Computed values

Zn4SeS2Te (#82) (+2% isotropic strain within the (100) plane) was studied in DFT (PBEsol), where its static dielectric constant ε0 equals 10.5.

Within rev-vdW-DF2, Al3IrRu2Sc3 (10-10) (#189) (11.7 Å thick film) is found to have an average DOS within approximately ±0.2 eV of the Fermi level of 0.454 states/eV per atom.

Within DFT (PBEsol), AuPt6Sb (#225) is found to have a lowest ω_opt(Γ) (< 0 if imaginary) of 25.83 cm^-1.

Within DFT (r2SCAN), LaLi2NaP2 (#164) is found to have a splitting of the top two valence bands of 0.06 eV.

Within r2SCAN+rVV10 with HSE06 band edges, a Sn-on-In substitution (Sn(In)) in InCuTe2 (#122) (defect formation energy minimized over growth conditions) is found to have a formation energy E_f of the defect with charge +1 for a Fermi level at the top of the valence band of 0.07 eV, a formation energy E_f of the defect with charge 0 for a Fermi level at the top of the valence band of 0.72 eV and a formation energy E_f of the defect with charge -1 for a Fermi level at the top of the valence band of 1.70 eV.

RbZnPO4 (P21) was studied in DFT (r2SCAN), where its per-atom electron population of the occupied O(2p) states equals 5.2 and its mean energy of the filled oxygen 2p states measured from the valence band edge equals -2.73 eV.

Within DFT (r2SCAN), monoclinic ZnAs2 (600 K) is found to have a cubic force at classical thermal amplitudes (% of harmonic) of 24, a four-phonon share of heat-carrying phonon scattering in per cent of 13 and a percentage contribution of tunneling to thermal conductivity of 5.

Ca2MnI6 (R-3) was studied in hybrid DFT (HSE06), where its highest spin magnetic moment among all atomic sites equals 4.552 Bohr magnetons.

BaZrSe3 (Pnma) was studied in r2SCAN+rVV10, where its elastic shear modulus equals 28.5 GPa, its Young's modulus of elasticity equals 71.9 GPa, its Poisson coefficient equals 0.26, its density equals 5.66 g/cm^3, its K equals 49.6 GPa and its universal anisotropy factor AU equals 0.77.

OsOF4 (#14) was studied in r2SCAN+rVV10, where its electron density-of-states effective mass equals 16 m_0, its effective density of states in the conduction band at 300 K equals 1.7e+21 cm^-3, its energy separation to the next conduction band equals 0.00 eV, its hole effective mass equals 13 m_0, its hole DOS effective mass equals 13 m_0 and its 300 K effective density of valence-band states NV equals 1.2e+21 cm^-3.

The (100) surface of CoAl2TeO8 (Cmmm) (9.2 Å film) was studied in hybrid DFT (HSE06), where its magnetic moment per atom equals 0.08 μB/atom.

Holes in Ba3CrO6 (Cmc21) was studied in r2SCAN with spin–orbit coupling (remark: The undoped crystal's own electrons and holes change the coefficient by 10 μV/K or more up to 10¹⁸ per cm³ at 600 K and up to 10¹⁹ at 900 K, and the second set's often at heavier doping and lower temperature too. Those values hang on the gap, and on giving electrons and holes the same relaxation time. r2SCAN usually makes a gap too narrow. HSE06 gives these bands a gap of 1.86 eV), where its maximum S²σ/τ at 300 K equals 10 ×10¹⁰ W/(m K² s), its maximum S²σ/τ at 600 K equals 12 ×10¹⁰ W/(m K² s) and its maximum S²σ/τ at 900 K equals 13 ×10¹⁰ W/(m K² s).

Within MACE-MPA-0 (machine-learned potential), AlTi2BaO6 (#8) (+1% [001] uniaxial strain) is found to have an energy relative to the unstrained structure of 0.931 meV per atom and a tension-positive uniaxial stress of 2.587 GPa.

Within r2SCAN+rVV10, r-BN (#160) is found to have a hole effective mass mh* in the (001) plane of 0.68 m_0 and a hole effective mass along [001] of 4.0 m_0.

MgCd2SSe2 (P3m1) was studied in M11, where its calculated band gap equals 5.77 eV.

A P-on-Sb substitution (P(Sb)) (site 1 of 6) in AlGaIn4Sb6 (#25) (1 out of 12) was studied in SCAN+rVV10 (remark: doubtful), where its average DOS within approximately ±0.4 eV of the Fermi level equals 0.386 states/eV per atom.